Calculated properties

## B4MoU in No. 65
DFT-PBE results
total spin moment: 0.67 μB per formula unit

## RhScZnZr in No. 216
DFT-PBEsol results
total spin moment: 0.00 μB per formula unit

## DySbTe3 in R3m
HSE06+D3 results
remark: 4f moments left out
magnetic moment: 0.00 μB/formula unit

## Cr2Te4Zr in No. 11
r2SCAN+rVV10 results
total spin moment: 0.00 μB per formula unit